Simulation summary

formula	symmetry	case	method	result	observed
Zr(TeO₃)₂	P2₁	-	r2SCAN meta-GGA	calculated density 4.98 g/cc; cohesion energy 4.98 eV atom⁻¹	-
bromine chloride	Cmcm	-	optB86b-vdW	calculated density 3.37 g/cc; formation energy with respect to competing phases -42 meV/atom	-
antifluorite rubidium sulphide	-	+1.2% biaxial strain in the (110) plane	DFT (PBEsol)	calculated density 2.955 g/cc; ⟨dNN⟩ 3.318 Å; d_min(Rb–first shell) 3.318 Å; first-shell Rb bond distance (max.) 3.350 Å; strain component in the direction normal to (110) -1.076 %	unstrained Rb2S (C1, Fm-3m): density = 2.912 g/cm³
TlAuTe₃	C2/c	-	r2SCAN+rVV10	calculated density 8.12 g/cc; formation energy with respect to competing phases 31 meV/atom; cohesion energy 2.86 eV atom⁻¹	-